LDA predicts that Ge3SiS8 (space group #166) has a unit cell volume (hexagonal axes) of 655.0 Å³ and a number of formula units Z of 3.

HSE gives Sc2Ti2O7 (space group Fd-3m) a unit cell volume (Z = 8) of 937.7 Å³.

GGA-PBEsol gives Ti2Pt2AlSb (space group #122) a volume of the unit cell (Z = 4) of 444.6 Å³.

Stillinger-Weber (force field) predicts that ordered ZnS0.25Se0.5Te0.25 (space group #115) has a unit cell volume (8 atoms) of 189.1 Å³ and a volume per atom of 23.64 Å³.

r2SCAN+rVV10 predicts that Rb2ZnTiS4 (space group Fddd) has a unit-cell volume (64 atoms) of 1773 Å³.

r2SCAN+rVV10 predicts that Rb4SnGeSe6 (space group #1) has a cell volume of 415.3 Å³ and a number of formula units Z of 1.

HSE gives CsGaH4 (space group Pnma) a unit-cell volume (Z = 4) of 478.9 Å³.

HSE12s predicts that Ta2NbIr (space group #225) has a unit cell volume of 264.1 Å³ and a number of atoms in the cell of 16.

GFN1-xTB (tight binding) predicts that InGaAl3P2As3 (space group Cm) has a volume of the unit cell of 450.7 Å³ and a number of atoms in the cell of 20.

rev-vdW-DF2 predicts that ordered WSe0.75Te1.25 (space group #6) has a unit cell volume (12 atoms) of 296.1 Å³.

GGA-PBEsol predicts that HfSiC2 (space group #115) has a unit cell volume (Z = 1) of 51.78 Å³.

r²SCAN predicts that SrPdP (space group #187) has a volume of the conventional unit cell (3 atoms) of 66.14 Å³ and a volume per atom of 22.05 Å³.

GGA-PBEsol predicts that LaGd3Cd12 (space group #187) has a volume of the conventional unit cell (Z = 1) of 374.0 Å³ and a volume per atom of 23.38 Å³.

r²SCAN gives CdHg3S3Se (space group #38) a unit cell volume of 427.6 Å³ and a number of formula units Z of 2.

PET-MAD-S 1.6 (machine-learned potential) gives Y3Rh2In (space group #123) a unit cell volume of 133.0 Å³ and a number of atoms in the cell of 6.

SevenNet-0 (machine-learned potential) predicts that CuSnO3 (space group R-3) has a conventional cell volume (hexagonal axes) of 349.6 Å³ and a number of atoms in the cell of 30.